First-principles data

zinc vanadium nitride Zn<sub>2</sub>VN<sub>3</sub> (Cmc2<sub>1</sub>, #36), O incorporated on the N sublattice (O<sub>N</sub>), 8b (0.15, 0.18, 0.39), μ<sub>i</sub> set by the competing phases the host would decompose into / r2SCAN with HSE06 band edges (remark: further charges may be stable) / formation energy (E<sub>F</sub> = E<sub>g</sub>/2): -0.38 eV
Y-Cu-Al compound Y<sub>2</sub>CuAl (P4/mmm, #123) / PET-OMat-S (machine-learned potential) / E<sub>form</sub>: -0.33 eV atom⁻¹